At the r²SCAN level, Ca2Au4ZnGa3 [P-4m2] shows an atomic volume of 20.2 Å^3/atom.